SrP (P-62m) by r2SCAN -> unit cell volume 341.9 Å³, number of atoms in the cell 12
CsNaMoCl6 (P312) by r2SCAN+rVV10 -> unit cell volume 296.9 Å³, number of formula units Z 1
zinc silicide (Zn2Si) (Fm-3m) by HSE06 -> unit-cell volume (12 atoms) 206.2 Å³
NbS2H (R3m) by r2SCAN+D3(BJ) -> unit cell volume (hexagonal axes, 12 atoms) 179.6 Å³, volume per atom 14.97 Å³